Computed values

| Formula | Space group | Functional | B0 [GPa] |
|---|---|---|---|
| monoclinic Nd2CoPtO6 | P2_1/c, #14 | r2SCAN+U | 180 |